First-principles data

According to strained cells' levels (r2SCAN, without spin-orbit coupling), monoclinic Hg₂Zn₂TeS₃ (No. 5) has a holes' deformation potential of 2.8 eV.
At the strained cells' levels (r2SCAN, without spin-orbit coupling) level, hexagonal BePo (No. 186) (temperature: 300, bands: hse06, carriers: holes, doping: 19) shows a holes' deformation potential of 2.3 eV.
At the strained cells' levels (r2SCAN, without spin-orbit coupling) level, orthorhombic Sr₃ThSe₇ (No. 44) shows a holes' deformation potential of 1.1 eV.
According to strained cells' levels (r2SCAN, without spin-orbit coupling), LiCuO (I4/mmm) has a holes' deformation potential of 0.6 eV.